DFT results

YCrS3 (Pnma, No. 62) | r²SCAN | electron m* (∥ b): 0.36 m_e | electron effective mass along a: 0.63 m_e | electron mass parallel to the c-axis: 0.87 m_e